Computed values

Task: estimate the r2SCAN+rVV10 result for Pt3AuBi8 (R-3, #148).
Answer: mean ε2 over 800–2500 nm (interband only, no Drude term) 47

Task: estimate the r2SCAN+rVV10 result for Y8BTe4S3 (R-3m, #166).
Answer: mean ε2 over 800–2500 nm (interband only, no Drude term) 13

Task: estimate the DFT (r2SCAN) result for YAg2Zn2 (I4/mmm, #139).
Answer: mean ε2 over 800–2500 nm (interband only, no Drude term) 39

Task: estimate the DFT (r2SCAN) result for Sc3Ru2RhSn3 (P-62m, #189).
Answer: mean ε2 over 800–2500 nm (interband only, no Drude term) 22

Q: What does DFT (r2SCAN) give for Ca2Sc4Bi3O2 (I4/mmm, #139)?
A: The mean ε2 over 800–2500 nm (interband only, no Drude term) is 13.

Task: estimate the DFT (r2SCAN) result for BaCoRuAs2 (I-4m2).
Answer: mean ε2 over 800–2500 nm (interband only, no Drude term) 18

Q: What does DFT (r2SCAN) give for Pd4AuSe (C2/c, #15)?
A: The mean ε2 over 800–2500 nm (interband only, no Drude term) is 45.

Task: estimate the DFT (r2SCAN) result for Fe2Ni2Ir (C2/m, #12).
Answer: mean ε2 over 800–2500 nm (interband only, no Drude term) 49

Q: What does DFT (r2SCAN) give for La2Cu3Al5 (Ibam, #72)?
A: The mean ε2 over 800–2500 nm (interband only, no Drude term) is 27.

Task: estimate the DFT (r2SCAN) result for Y3AgGa3Ge2 (P-62m, #189).
Answer: mean ε2 over 800–2500 nm (interband only, no Drude term) 39